First-principles data

glassy (B0.45Al0.32Y0.23)2O3
functional: r²SCAN+rVV10
remark: a learned potential made the glass
average BEC of Al: 2.78 e
average BEC of B: 2.15 e
average BEC of O: -1.80 e
average BEC of Y: 3.63 e

glassy Si18.2P9.7Ba5.7O66.4
functional: r²SCAN+rVV10
remark: a learned potential made the glass
average BEC of Ba: 2.64 e
average BEC of O: -1.63 e
average BEC of P: 3.41 e
average BEC of Si: 3.30 e